GGA-PBEsol run on MoZr4CN4 [Imm2, orthorhombic] finished: density = 7.593 g/cm³, mean distance to the nearest neighbour = 2.223 Å, lattice constant a = 3.182 Å, lattice constant b = 4.544 Å, lattice constant c = 16.00 Å, mean distance from the Mo site to its 6 nearest neighbours = 2.249 Å
r²SCAN run on SnPb4Te5 [Imm2, orthorhombic], in the Cd4SnTe5 lattice finished: hole mass (harmonic mean over directions) = 0.600 m_e
r²SCAN+rVV10 with HSE06 band edges run on Zn2TeSe [Cm, monoclinic], selenium vacancy defect (v_{Se}), Wyck. 2a, frac. coords. 0.93 0 0.29, most defect-favoring growth limit finished: formation energy with Fermi level at valence band top (charge +2) = 0.54 eV, formation energy with Fermi level at valence band top (charge +1) = 1.84 eV, formation energy with Fermi level at valence band top (charge 0) = 2.16 eV, formation energy with Fermi level at valence band top (charge -1) = 3.74 eV, formation energy with Fermi level at valence band top (charge -2) = 5.11 eV, formation energy with Fermi level at valence band top (charge -3) = 7.86 eV
r²SCAN run on Pd2LaCa [Amm2, orthorhombic] finished: states at the Fermi level = 0.55 per eV per atom
r²SCAN with spin–orbit coupling run on cubic CdO2 [Pa-3], electrons finished: highest power factor over relaxation time (300 K) = 20 ×10¹⁰ W/(m K² s), highest power factor over relaxation time (600 K) = 37 ×10¹⁰ W/(m K² s), highest power factor over relaxation time (900 K) = 54 ×10¹⁰ W/(m K² s)
r²SCAN run on MoTi4Ba5O15 [Cmmm, orthorhombic], (110) surface, O (out of TiO2) termination above O (out of BaO), MoO (out of MoO2), Ba (out of BaO) and TiO2 finished: work function = 3.29 eV
r²SCAN run on MoLaO4F [C2/m, monoclinic] finished: electron mass (at 14° from a) = 1.5 m_e, electron mass (along b) = 1.6 m_e, electron mass (at 14° from the normal to the ab plane) = 2.0 m_e
r²SCAN shifted to the HSE06 gap run on MoNa3O3N [Pmn21, orthorhombic] finished: refractive index at long wavelengths = 1.79, electronic permittivity = 3.19, refractive index at 589 nm = 1.83, birefringence at long wavelengths = 0.174, birefringence at 589 nm = 0.196, Abbe number = 27